We ran DFT (PBEsol) on Pr2CoCrO6 in R-3 and found that its unit cell volume (hexagonal axes, Z = 3) is 322.8 Å³.

When GaP in P-6m2 is calculated with DFT (PBEsol), the unit cell volume is 34.09 Å³ and the number of formula units Z is 1.

When B2 NiGa is calculated with DFT (PBEsol), the unit cell volume (2 atoms) is 23.78 Å³ and the volume per atom is 11.89 Å³.

We ran Stillinger-Weber (force field) on Cd4HgTe5 in I-4 and found that its unit cell volume is 678.5 Å³, its number of atoms in the cell is 20 and its volume per atom is 33.92 Å³.

We ran MACE-MPA-0 (machine-learned potential) on Tl2CdSnTe4 in I-42m and found that its unit cell volume is 563.5 Å³ and its number of formula units Z is 2.

We ran DFT (PBEsol) on SnGe3Te4 in R-3m and found that its unit cell volume (hexagonal axes) is 648.8 Å³ and its number of formula units Z is 3.

We ran Stillinger-Weber (force field) on Cd3HgTe4 in Pm and found that its unit cell volume is 271.3 Å³, its number of atoms in the cell is 8 and its volume per atom is 33.91 Å³.

We ran r2SCAN meta-GGA on Cd2PtO4 in Pbam and found that its unit cell volume is 171.5 Å³ and its number of formula units Z is 2.

We ran r2SCAN meta-GGA on RuNiCu in I4mm and found that its unit cell volume (6 atoms) is 71.62 Å³.

When BaPbF6 in R-3 is calculated with r2SCAN meta-GGA, the unit cell volume (hexagonal axes) is 358.9 Å³ and the number of formula units Z is 3.

When HHgOF in Pmn21 is calculated with SevenNet-0 (machine-learned potential), the unit cell volume is 103.1 Å³ and the number of atoms in the cell is 8.

When Nb2Pt2Se5Te3 in P3m1 is calculated with rev-vdW-DF2, the unit cell volume is 282.2 Å³ and the number of formula units Z is 1.

We ran r2SCAN meta-GGA on Ge2N in I-4 and found that its unit cell volume (144 atoms) is 2418 Å³.

We ran r2SCAN meta-GGA on Na2SnZrS4 in P2/m and found that its unit cell volume (8 atoms) is 175.8 Å³ and its volume per atom is 21.98 Å³.

When rock-salt TaC in Fm-3m is calculated with DFT-LDA, the unit cell volume is 86.05 Å³ and the number of atoms in the cell is 8.

We ran DFT (PBEsol) on LaCeNi2Bi2 in P-4m2 and found that its unit cell volume is 141.4 Å³ and its number of atoms in the cell is 6.

We ran MACE-MPA-0+D3(BJ) (machine-learned potential) on tetragonal PbTiO3 in P4mm and found that its unit cell volume is 67.35 Å³ and its number of formula units Z is 1.

We ran DFT (PBEsol) on VTaNbO6 in C2/m and found that its unit cell volume (36 atoms) is 402.5 Å³.

We ran r2SCAN meta-GGA on SrMg(SO4)2 in R-3 and found that its unit cell volume (hexagonal axes) is 423.0 Å³ and its number of formula units Z is 3.

We ran HSE06+D3(BJ) on NaCdI3 in C2/m and found that its unit cell volume (20 atoms) is 681.7 Å³ and its volume per atom is 34.08 Å³.

When GaCuO2 in C2/m is calculated with r2SCAN meta-GGA, the unit cell volume (8 atoms) is 87.77 Å³.

When RbBS2 in R-3c is calculated with r2SCAN meta-GGA, the unit cell volume (hexagonal axes, 72 atoms) is 1984 Å³.

We ran r2SCAN meta-GGA on InMnF3 in C2/m (remark: not the ground state) and found that its unit cell volume (20 atoms) is 344.4 Å³ and its volume per atom is 17.22 Å³.

When Heusler Co2MnSi in Fm-3m is calculated with r2SCAN+rVV10, the unit cell volume is 172.6 Å³ and the number of atoms in the cell is 16.

We ran DFT (PBEsol) on Na2AgAsSeS3 in Cm and found that its unit cell volume is 369.3 Å³ and its number of atoms in the cell is 16.

When TaMoN in R3m is calculated with r2SCAN meta-GGA, the unit cell volume (hexagonal axes, Z = 3) is 113.9 Å³.

We ran DFT (PBEsol) on Cd2ScBiO6 in R3 and found that its unit cell volume (hexagonal axes) is 389.2 Å³ and its number of formula units Z is 3.

When C12H18Cd2Cl4N6Te2 in P-1 is calculated with r2SCAN+D3(BJ), the unit cell volume (Z = 1) is 564.4 Å³.

When Pd2Ag3 in R-3m is calculated with DFT (PBEsol), the unit cell volume (hexagonal axes) is 235.2 Å³, the number of atoms in the cell is 15 and the volume per atom is 15.68 Å³.

We ran r2SCAN+U on CsPuBr6 in R-3m and found that its unit cell volume (hexagonal axes) is 933.4 Å³ and its number of atoms in the cell is 24.

We ran DFT-LDA on A15 V3Si in Pm-3n and found that its unit cell volume (8 atoms) is 97.76 Å³.

We ran revPBE on Ce6Si4S17 in P-1 and found that its unit cell volume (Z = 2) is 1340 Å³.